r2SCAN meta-GGA run on La4IrPt (C2/m) finished: cell volume V (Z = 4) = 767.5 Å³
DFT (PBEsol) run on Co3PdSi8 (Cmmm) finished: cell volume V (Z = 2) = 316.3 Å³
PET-OMat-S (machine-learned potential) run on Be2PbS3 (P-3m1) finished: cell volume V (Z = 1) = 98.25 Å³
r2SCAN meta-GGA run on La2CoGe2 (C2/m) finished: cell volume V = 474.4 Å³, number of formula units Z = 4
r2SCAN+U run on SrFeSbO5 (C2/c) finished: cell volume V = 439.4 Å³, number of atoms in the cell = 32, volume per atom = 13.73 Å³
HISS run on rhombohedral BaLa₂Co (No. 160) finished: cell volume V (hexagonal axes, Z = 3) = 457.1 Å³, volume per atom = 38.09 Å³
r2SCAN meta-GGA run on rhombohedral HgCd₂O₃ (No. 166) finished: cell volume V (hexagonal axes, 18 atoms) = 271.6 Å³, volume per atom = 15.09 Å³
r2SCAN meta-GGA run on Fe6SiB2 (Immm) finished: cell volume V (Z = 4) = 359.3 Å³, volume per atom = 9.980 Å³
DFT (PBEsol) run on hexagonal Zr₂CN (No. 194) finished: cell volume V = 196.3 Å³, number of formula units Z = 4
PET-MAD-S 1.6+D3(BJ) (machine-learned potential) run on rhombohedral Sr₂Cl₂BrI (No. 160) finished: cell volume V (hexagonal axes, 18 atoms) = 606.6 Å³, volume per atom = 33.70 Å³
WC run on Y2AgSi (Fm-3m) finished: cell volume V (Z = 4) = 350.3 Å³
rVV10 run on monoclinic SbScSe₂Te (No. 8) finished: cell volume V (20 atoms) = 574.9 Å³
r2SCAN meta-GGA run on orthorhombic Ca₂GeS₄ (No. 62) finished: cell volume V (28 atoms) = 710.9 Å³
r2SCAN meta-GGA run on triclinic MnHf₂TaN₅ (No. 1) finished: cell volume V (Z = 1) = 113.9 Å³, volume per atom = 12.66 Å³
MACE-MPA-0 (machine-learned potential) run on SrSnP (P4/nmm) finished: cell volume V (6 atoms) = 173.2 Å³
DFT (PBEsol) run on Zn2ZrTiO6 (R3) finished: cell volume V (hexagonal axes) = 325.5 Å³, number of formula units Z = 3